orthorhombic YCuZrS4 (space group Imma) | DFT-r2SCAN | F_vib(50 K) 36 meV atom⁻¹ | F_vib(100 K) 33 meV atom⁻¹ | F_vib(200 K) 17 meV atom⁻¹ | F_vib(600 K) -133 meV atom⁻¹ | F_vib(1000 K) -355 meV atom⁻¹